PBEsol run on In3GaS4 (Cmmm, No. 65) finished: volume of the conventional unit cell = 337.5 Å³, number of formula units Z = 2
CHGNet 0.3.0 (machine-learned potential) run on La3Y2LuO9 (P3m1, No. 156) finished: volume of the conventional unit cell = 225.9 Å³, number of formula units Z = 1, volume per atom = 15.06 Å³
LDA run on SrAuBi (P63/mmc, No. 194) finished: volume of the conventional unit cell (6 atoms) = 167.4 Å³, volume per atom = 27.90 Å³
r²SCAN+rVV10 run on K3Cu4S4 (P2/m, No. 10) finished: volume of the conventional unit cell (Z = 1) = 231.3 Å³, volume per atom = 21.03 Å³
r²SCAN+D4+SOC run on HgCu5 (P4/mmm, No. 123) finished: volume of the conventional unit cell = 76.88 Å³, number of atoms in the cell = 6, volume per atom = 12.81 Å³
LDA run on AlBN2 (P-6m2) finished: volume of the conventional unit cell = 141.9 Å³, number of atoms in the cell = 12
r²SCAN run on Zn4Se3S (R3m, No. 160) finished: volume of the conventional unit cell (hexagonal axes) = 526.1 Å³, number of formula units Z = 3, volume per atom = 21.92 Å³
r²SCAN run on In4N2PAs (Cm) finished: volume of the conventional unit cell = 335.0 Å³, number of atoms in the cell = 16